La$_3$Si$_2$O$_8$F (space group C2/c) was studied in DFT (r2SCAN), where its first-order pressure coefficient of the electronic gap equals 32.2 meV/GPa, its calculated slope of E$_g$ versus the natural logarithm of volume equals -3.49 eV, its calculated volume deformation potential of the minimum direct band gap equals -3.49 eV and its B equals 108 GPa.
Within hybrid DFT (HSE06), C7H8N2 (space group I-4) is found to have a calculated bandgap energy of 4.62 eV.
Within DFT (r2SCAN), Y$_4$Rh$_3$ (space group R$\bar{3}$m) is found to have a shortest Y–Rh distance of 2.93 Å.
A Cl-for-O substitution (Cl$_\text{O}$) in melt-quenched amorphous Zr$_{0.1818}$Al$_{0.1818}$O$_{0.6364}$ (arithmetic mean over sites, Fermi level at E$_V$, with respect to molecular Cl$_2$ and molecular O$_2$) was studied in hybrid DFT (HSE06) (remark: this method failed its lab check; a learned potential made the glass), where its E$_f$ (q = +1) equals 0.13 eV.
Within DFT (r2SCAN), Y2Cu2Au (space group C2/m) is found to have an ε$_2$^inter(3 eV) of 8.1 and an ε$_2$^inter(5 eV) of 4.1.
Within hybrid DFT (HSE06), 6H-Ba$_3$LuRu$_2$O$_9$ is found to have a calculated bandgap energy of 1.56 eV.
Within r²SCAN+rVV10, C$_{11}$H$_{12}$Cl$_3$N$_2$O$_2$PS (space group P$\bar{1}$) is found to have a calculated bandgap energy of 3.43 eV.
Within DFT (r2SCAN), Ca2AgZn3 (space group Cm) is found to have an incompressibility of 52 GPa.